DFT results

perovskite HoVO3
functional: r2SCAN+U
vibrational entropy at 50 K: 6.0 J/(mol K)
vibrational entropy at 100 K: 23.0 J/(mol K)
vibrational entropy at 200 K: 61.5 J/(mol K)
vibrational entropy at 298 K: 96.0 J/(mol K)
vibrational entropy at 600 K: 171.5 J/(mol K)
vibrational entropy at 1000 K: 232.5 J/(mol K)

GeMoO4 in I41md
functional: r2SCAN+U
vibrational entropy at 50 K: 3.0 J/(mol K)
vibrational entropy at 100 K: 16.2 J/(mol K)
vibrational entropy at 200 K: 54.6 J/(mol K)
vibrational entropy at 298 K: 92.4 J/(mol K)
vibrational entropy at 600 K: 179.4 J/(mol K)
vibrational entropy at 1000 K: 251.4 J/(mol K)

Bi2Ge3O9 in P63/m
functional: r2SCAN meta-GGA
vibrational entropy at 50 K: 39 J/(mol K)
vibrational entropy at 100 K: 106 J/(mol K)
vibrational entropy at 200 K: 227 J/(mol K)
vibrational entropy at 298 K: 322 J/(mol K)
vibrational entropy at 600 K: 528 J/(mol K)
vibrational entropy at 1000 K: 697 J/(mol K)

CuTa2F12 in P-1
functional: r2SCAN+rVV10
vibrational entropy at 50 K: 46 J/(mol K)
vibrational entropy at 100 K: 129 J/(mol K)
vibrational entropy at 200 K: 278 J/(mol K)
vibrational entropy at 298 K: 390 J/(mol K)
vibrational entropy at 600 K: 622 J/(mol K)
vibrational entropy at 1000 K: 807 J/(mol K)

GeSb2Te4 in R3m
functional: r2SCAN+rVV10
vibrational entropy at 50 K: 65.1 J/(mol K)
vibrational entropy at 100 K: 153.3 J/(mol K)
vibrational entropy at 200 K: 263.9 J/(mol K)
vibrational entropy at 298 K: 331.8 J/(mol K)
vibrational entropy at 600 K: 452.9 J/(mol K)
vibrational entropy at 1000 K: 541.8 J/(mol K)
measured: GeSb2Te4 (layered tetradymite-like, R-3m): standard entropy = 308.25 J/(mol K) (298 K, silver-saturated, extrapolated from 455-505 K, EMF of galvanic cells)

Li2RuF6 in P42/mnm
functional: r2SCAN meta-GGA
vibrational entropy at 50 K: 10.8 J/(mol K)
vibrational entropy at 100 K: 44.1 J/(mol K)
vibrational entropy at 200 K: 122.4 J/(mol K)
vibrational entropy at 298 K: 188.1 J/(mol K)
vibrational entropy at 600 K: 327.6 J/(mol K)
vibrational entropy at 1000 K: 438.3 J/(mol K)

LaTi3O7 in P21/m
functional: r2SCAN+U
vibrational entropy at 50 K: 12 J/(mol K)
vibrational entropy at 100 K: 46 J/(mol K)
vibrational entropy at 200 K: 130 J/(mol K)
vibrational entropy at 298 K: 206 J/(mol K)
vibrational entropy at 600 K: 371 J/(mol K)
vibrational entropy at 1000 K: 505 J/(mol K)

CsCl-type ruthenium monosilicide (RuSi) in Pm-3m
functional: r2SCAN meta-GGA
vibrational entropy at 50 K: 1.6 J/(mol K)
vibrational entropy at 100 K: 9.6 J/(mol K)
vibrational entropy at 200 K: 30.0 J/(mol K)
vibrational entropy at 298 K: 46.4 J/(mol K)
vibrational entropy at 600 K: 79.0 J/(mol K)
vibrational entropy at 1000 K: 104.0 J/(mol K)

Ga5As3Se3 in Pmm2
functional: r2SCAN+rVV10
vibrational entropy at 50 K: 48 J/(mol K)
vibrational entropy at 100 K: 134 J/(mol K)
vibrational entropy at 200 K: 277 J/(mol K)
vibrational entropy at 298 K: 376 J/(mol K)
vibrational entropy at 600 K: 561 J/(mol K)
vibrational entropy at 1000 K: 700 J/(mol K)

InGa7N8 in Cm
functional: r2SCAN meta-GGA
vibrational entropy at 50 K: 11 J/(mol K)
vibrational entropy at 100 K: 59 J/(mol K)
vibrational entropy at 200 K: 170 J/(mol K)
vibrational entropy at 298 K: 270 J/(mol K)
vibrational entropy at 600 K: 499 J/(mol K)
vibrational entropy at 1000 K: 691 J/(mol K)

Ba2GeTe2S2 in P21/m
functional: r2SCAN+rVV10
vibrational entropy at 50 K: 53.9 J/(mol K)
vibrational entropy at 100 K: 126.0 J/(mol K)
vibrational entropy at 200 K: 224.7 J/(mol K)
vibrational entropy at 298 K: 289.1 J/(mol K)
vibrational entropy at 600 K: 407.4 J/(mol K)
vibrational entropy at 1000 K: 496.3 J/(mol K)

Sr8V6O19 in C2
functional: r2SCAN+U
vibrational entropy at 50 K: 43 J/(mol K)
vibrational entropy at 100 K: 182 J/(mol K)
vibrational entropy at 200 K: 478 J/(mol K)
vibrational entropy at 298 K: 723 J/(mol K)
vibrational entropy at 600 K: 1231 J/(mol K)
vibrational entropy at 1000 K: 1637 J/(mol K)